Computed values

[PBEsol+DMFT] PtNi4 (I4/m): coefficient of the T-linear term in the electronic heat capacity = 65.90 mJ/(mol K²)
[PBEsol+DMFT] V2Ag5 (I4/mmm): coefficient of the T-linear term in the electronic heat capacity = 19.698 mJ/(mol K²)
[PBEsol+DMFT] TiHg (P4/mmm): coefficient of the T-linear term in the electronic heat capacity = 11.816 mJ/(mol K²)
[PBEsol+DMFT] NbMoAs4 (P2/c), m/n superlattice, m = 2, n = 2: coefficient of the T-linear term in the electronic heat capacity = 8.358 mJ/(mol K²)
[PBEsol+DMFT] NiPt (Amm2), +0.5% [001] uniaxial strain: coefficient of the T-linear term in the electronic heat capacity = 22.44 mJ/(mol K²); vs measured: unstrained Pt0.5Ni0.5 (alloy, disordered fcc, Fm-3m): Sommerfeld coefficient 12.81 mJ/(mol K²) (polycrystal, disordered, low-temperature specific heat)
[PBEsol+DMFT] SrNi2Si2 (I4/mmm), (001) in-plane biaxial strain of -3.6%: coefficient of the T-linear term in the electronic heat capacity = 7.490 mJ/(mol K²)
[PBEsol+DMFT] FeGa (Cmcm) (remark: not the ground state): coefficient of the T-linear term in the electronic heat capacity = 34.96 mJ/(mol K²)
[PBEsol+DMFT] TiBiO3 (R-3c): coefficient of the T-linear term in the electronic heat capacity = 6.915 mJ/(mol K²)